First-principles data

According to r2SCAN+rVV10, YbPd (111) deposited on hexagonal CdS (0001)A (remark: this method failed a lab check: work of separation) has a work of separation of 1.94 J m-2. At the r2SCAN+rVV10 level, Fm-3m Cu(110) on Pm-3m SrZrO3(110), fit 2 (remark: this method failed a lab check: work of separation) shows a work of separation of 1.20 J m-2. According to r2SCAN+rVV10, NaTmS2 (10-11) deposited on Y2O3 (110) has a work of separation of 1.14 J m-2, a shortest interatomic distance across the interface of 2.17 angstrom and an interfacial dipole shift of 1.35 eV. According to r2SCAN+rVV10, In (101) on top of tetragonal zirconia-type HfO2 (001) (remark: this method failed a lab check: a work of adhesion's change between two substrates) has a work of separation of 0.43 J m-2, a work of adhesion W_ad (at most 2γ_metal) of 0.43 J m-2 and a Young–Dupré contact angle of 100 degrees. According to r2SCAN+rVV10, NiAl(110) on ZrO2(001) (tetragonal zirconia structure) (remark: this method failed a lab check: a work of adhesion's change between two substrates) has a work of separation of 0.910 J m-2, a work of adhesion W_ad (at most 2γ_metal) of 0.912 J m-2 and a Young–Dupré contact angle of 123 degrees. According to r2SCAN+rVV10, Pt(001) on O-ended PtCoO2(01−11) (delafossite structure) has a work of separation of 2.54 J m-2, a work of adhesion W_ad (at most 2γ_metal) of 2.54 J m-2, a Young–Dupré contact angle of 89 degrees and an equilibrium interfacial distance d_0 of 1.33 angstrom. According to r2SCAN+rVV10, Pm-3m SrHg(110) on Fm-3m Cu(100), fit 3 has a work of separation of 2.02 J m-2, a shortest interatomic distance across the interface of 2.60 angstrom and a work function of SrHg minus that of Cu of -1.60 eV. According to r2SCAN+rVV10, Bi2MoO6 (110) deposited on BeTe (100), lattice match 2 has a work of separation of 1.19 J m-2, a shortest interatomic distance across the interface of 1.54 angstrom and an interfacial dipole shift of -1.70 eV.